DFT results

monoclinic Ta2Hf2C3 in C2/m / DFT-r2SCAN / bulk modulus: 232 GPa
cubic PbSi7C8 in F-43m / vdW-DF2 / bulk modulus: 167 GPa
NbFe4In in F-43m / DFT-r2SCAN / bulk modulus: 154 GPa
Cs2CdO2 in I4/mmm / PET-OMat-S (machine-learned potential) / bulk modulus: 20 GPa